Calculated properties

| formula | symmetry | theory | resistivity times mean free path along worst axis [×10⁻¹⁶ Ω m²] |
|---|---|---|---|
| Sr3Pd3Ga | C2/m | r²SCAN | 47.2 |
| Hf3Ni6P5 | Pmmn | r²SCAN | 30.9 |